Computed values

- MoRuNi$_2$ [I4/mmm]: r2SCAN cell volume 99.48 Å³, number of formula units Z 2, volume per atom 12.44 Å³
- La$_2$In [P6$_3$/mmc]: PBEsol volume of the conventional unit cell 185.7 Å³, number of atoms in the cell 6, volume per atom 30.95 Å³
- Fe2P-type dinickel phosphide: r2SCAN unit-cell volume 97.92 Å³, number of formula units Z 3
- Sn$_4$PbGe$_3$Se$_2$Te$_6$ [Pm]: PBEsol volume of the unit cell 455.0 Å³, number of formula units Z 1